DFT results

Within r²SCAN+rVV10, LiTl5Br6 (C2/m) is found to have an E_above_hull of 47 meV/atom, a crystal binding energy relative to isolated atoms of 2.89 eV atom⁻¹, a crystallographic density D_x of 6.39 g/cc and an energy of formation including the spin-orbit interaction of -0.968 eV atom⁻¹. Within r²SCAN+U, MoSc₂CaO₆ (P1) is found to have an E_above_hull of 74 meV/atom and a crystallographic density D_x of 4.35 g/cc.